First-principles data

Crystal	Space group	Method	Unit-cell volume [Å³]	Number of atoms in the cell
LuSiGeNbO8	#119	PET-OMAD-S (machine-learned potential)	270.2	24